| Formula | Symmetry | System | Method | Remark | Result | lab value |
|---|---|---|---|---|---|---|
| C<sub>7</sub>H<sub>9</sub>ClN<sub>4</sub>O<sub>2</sub> | P-1 | - | r2SCAN+rVV10 | - | elastic constant C<sub>24</sub> 1.5 GPa; elastic constant C<sub>25</sub> -2.8 GPa; elastic constant C<sub>26</sub> 0.3 GPa; elastic constant C<sub>34</sub> -3.6 GPa; elastic constant C<sub>35</sub> 7.9 GPa; elastic constant C<sub>36</sub> -3.1 GPa | - |
| Sr6CaSn(BO3)6 | R-3 | electrons | HSE06+SOC | - | thermoelectric power at room temperature and a carrier density of 1e+18 cm⁻³ -435 uV/K; thermoelectric power at room temperature and a carrier density of 1e+19 cm⁻³ -242 uV/K; thermoelectric power at room temperature and a carrier density of 1e+20 cm⁻³ -86 uV/K; thermoelectric power at room temperature and a carrier density of 1e+21 cm⁻³ -17 uV/K | - |
| AuZn2Ga | R3m | - | PET-OMAD-S (machine-learned potential) | without LO-TO splitting | highest phonon wavenumber at q = 0 (without LO–TO splitting) 187 cm⁻¹ | - |
| Li<sub>2</sub>PbTiO<sub>4</sub> | Pmn2<sub>1</sub> | - | r2SCAN | - | calculated smallest valence-to-conduction band separation at the same k-point 3.97 eV; calculated band gap with SOC 3.47 eV | - |
| AgGaS2 | Pna21 | N on S's site, site 4a at 0.06 0.61 0.65, in the growth that favours it most | r2SCAN with HSE06 band edges | - | defect formation energy E^f for a mid-gap Fermi level 2.40 eV | - |
| HfRh<sub>5</sub> | Cmmm | pressure: 8 GPa | r2SCAN | - | a-axis length 3.828 Å; b-axis length 11.62 Å; cell parameter along the c axis 3.831 Å; density 13.50 g/cm3; mean nearest-neighbour distance 2.681 Å; d<sub>min</sub>(Hf–first shell) 2.708 Å | - |
| LaFeGa<sub>2</sub> | Cmcm | - | r2SCAN | - | largest spin magnetic moment in an atom-centered sphere 2.73 μ_B | - |
| Tl3PS4 | Pnma | on the r2SCAN+rVV10 structure | mBJ | - | calculated smallest valence-to-conduction band separation at the same k-point 2.52 eV | band gap = 2.2 eV (from P K emission and absorption edges, error 0.3 eV, X-ray emission and absorption) |
| Al<sub>2</sub>GeO<sub>5</sub> | Pnma | - | r2SCAN | - | bulk modulus K 162 GPa | - |
| Zn2GaCr3Te8 | R-3m | (0001) surface, ending in Ga over Zn and, on the other side, ending in Zn over 4 Te | r2SCAN+rVV10 | - | avg. surface energy γ<sub>s</sub> 0.52 J/m2; directionally averaged mean tensile surface stress f 0.5 N/m | - |
| Mn<sub>2</sub>CrGa | P4/mmm | - | r2SCAN | - | width of the photon-energy range with hyperbolic dispersion 0.00 eV; average interband contribution to Im(ε) in the 800–2500 nm range 27 | - |
| CuGeAs<sub>2</sub> | I-42d | - | r2SCAN | - | net magnetic moment μ 0.00 μ_B/atom | - |
| Y3NiCu3 | C2/m | - | r2SCAN | - | Drude plasma energy ħΩ_p 3.11 eV; rms Fermi velocity ⟨v_F²⟩^(1/2) 3.50 ×10⁵ m/s; resistivity–mean free path product (ρλ) 19.3 ×10⁻¹⁶ Ω m²; minimum plasma energy ħω_p 2.50 eV; largest principal value of ω<sub>p</sub> 3.91 eV; resistivity scaling figure of merit ρλ for the best axis 12.7 ×10⁻¹⁶ Ω m² | - |
| Ac<sub>2</sub>MgRhO<sub>6</sub> | P2<sub>1</sub>/c | - | r2SCAN | - | net magnetic moment μ 0.10 μ_B/atom | - |
| AgPdBr<sub>4</sub> | C2/c | - | HSE06 | - | max abs(m) in Pd atomic spheres 0.53 μ_B; max abs(m) in Br atomic spheres 0.15 μ_B | - |
| ScTaO<sub>4</sub> (scandium tantalate) | Pnc2 | - | PBEsol | - | lowest zone-center optical phonon frequency (negative if imaginary) 132.9 cm⁻¹; relative permittivity ε<sub>r</sub> (electronic contribution, averaged over directions) 5.205; long-wavelength index of refraction (isotropic average) 2.281 | - |
| K<sub>2</sub>Be<sub>2</sub>AmF<sub>8</sub> | R-3m | - | r2SCAN | - | density of states effective mass for electrons 0.36 m_e; effective density of states in the conduction band at room temperature 5.4e+18 per cm³; gap to the next-higher conduction band in the same spin channel 2.24 eV; energy of the opposite-spin conduction band minimum above the CBM 0.56 eV; DOS effective mass m*<sub>DOS</sub> (holes) 33 m_e; effective density of states in the valence band at room temperature 4.7e+21 per cm³ | - |
| La<sub>6</sub>As<sub>2</sub>TeSe<sub>3</sub> | C2/m | - | r2SCAN+rVV10 | - | imaginary part of the interband dielectric function at 3 eV 4.4; imaginary part of the interband dielectric function at 5 eV 8.4 | - |
| Li<sub>4</sub>AgCl<sub>5</sub> | R3m | - | r2SCAN+D3(BJ) | - | relative permittivity ε<sub>r</sub> (electronic contribution, averaged over directions) 2.615; long-wavelength index of refraction (isotropic average) 1.617; signed birefringence (n<sub>ε</sub> − n<sub>ω</sub>) 0.001 | - |
| IrTe<sub>3</sub> | P2<sub>1</sub>/c | - | r2SCAN+rVV10 | - | shortest Ir–Te bond length 2.58 Å | - |
| Ag11Sb3 | Amm2 | - | r2SCAN | - | ρλ product along the least favorable axis 51.2 ×10⁻¹⁶ Ω m² | - |
| h-boron nitride | - | nitrogen antisite on the boron site paired with hydrogen in an interstitial position | HSE06 | - | (1+/0) thermodynamic transition level above the valence band edge 2.49 eV; (1+/0) thermodynamic transition level below the conduction band edge 3.06 eV | - |
| Zn2Sn2As3P | C2 | As vacancy, site 2a at 0 0.77 0 | r2SCAN+rVV10 with HSE06 band edges | further charges may be stable | number of unpaired electrons (q = +1) 0.00; number of unpaired electrons (q = 0) 1; number of unpaired electrons (q = -1) 0.00 | - |
| LaYCu<sub>2</sub>O<sub>2</sub>S<sub>2</sub> | P4mm | electrons as charge carriers | HSE06+SOC | - | maximum PF/τ at 900 K with a Seebeck coefficient of at least 100 μV/K in magnitude 24 ×10¹⁰ W/(m K² s) | - |
| VCr<sub>2</sub>Si<sub>6</sub> | C222 | - | r2SCAN | - | orbital-resolved DOS at E<sub>F</sub> for V 3d (eV⁻¹ per V atom) 0.60; orbital-resolved DOS at E<sub>F</sub> for Cr 3d (eV⁻¹ per Cr atom) 0.62; orbital-resolved DOS at E<sub>F</sub> for Si 3p (eV⁻¹ per Si atom) 0.037 | - |
| Pb<sub>4</sub>SnSe<sub>4</sub>Te | Cm | (010) face, film thickness 8.7 Å | BEEF-vdW | - | conduction band minimum below the vacuum level 3.79 eV | - |
| BaBi<sub>2</sub>Ta<sub>2</sub>O<sub>9</sub> (barium bismuth tantalate) | I4/mmm | hole carriers | r2SCAN+SOC | - | thermoelectric power at room temperature and a carrier density of 1e+18 cm⁻³ 647 uV/K; thermoelectric power at room temperature and a carrier density of 1e+19 cm⁻³ 449 uV/K; thermoelectric power at room temperature and a carrier density of 1e+20 cm⁻³ 258 uV/K; thermoelectric power at room temperature and a carrier density of 1e+21 cm⁻³ 89 uV/K | - |
| Hf4ZrN4 | I4/m | - | TM | - | formation energy per atom -1.72 eV/atom | - |
| HfW<sub>2</sub>O<sub>6</sub> | Pnma | - | r2SCAN | - | G 87 GPa; elastic modulus 228 GPa | - |
| MnP-type tungsten phosphide | - | +1.8% shear deformation between [001] and [100] | vdW-DF-cx | - | electronic DOS in a window of about ±0.2 eV centered on the Fermi energy 0.399 states/eV per atom | - |
| Nb<sub>5</sub>WC<sub>3</sub>N<sub>3</sub> | P3m1 | - | PET-OMat-S (machine-learned potential) | - | V/N 11.3 Å3/atom | - |
| Cs2Rb3AuP2 | P63/mmc | - | r2SCAN+rVV10 | - | n(Cs 5p) per atom summed over filled states 5.9; occupied Cs 5p band centre relative to the VBM -10.17 eV; n(Rb 4p) per atom summed over filled states 6.0; occupied Rb 4p band centre relative to the VBM -12.73 eV; n(Au 5d) per atom summed over filled states 9.7; occupied Au 5d band centre relative to the VBM -4.19 eV | - |